Simulation summary

OsSe2 (P42/mnm) by DFT (r2SCAN) → volume of the unit cell 122.6 Å³, number of formula units Z 2
In5P3S3 (Pmm2) by DFT (r2SCAN) → volume of the unit cell 294.1 Å³, number of formula units Z 1